{"formula": "Rb2KCdF6", "sg": "P-1", "xc": "DFT-r2SCAN", "formation energy [eV atom⁻¹]": -2.53}
{"formula": "trigonal RbTlW2O8", "sg": "P-3m1, #164", "xc": "DFT-r2SCAN", "formation energy [eV atom⁻¹]": -1.99}